Calculated properties

Within r2SCAN+U, NiAs₂O₆ (space group P3̄1m) (calculated at 600 K) is found to have a lattice thermal conductivity of 10 W/(m·K), a lattice thermal conductivity κ_pure of isotopically pure material of 10 W/(m·K), a lattice thermal conductivity κ_L for 100 nm grains of 7.3 W/(m·K), a lattice thermal diffusivity α_L of 2.6 mm²/s, a heat capacity at constant volume (C_v) of 3.80 MJ/(m³ K) and a heat-capacity-weighted mean anharmonic linewidth relative to frequency (%) of 2.0.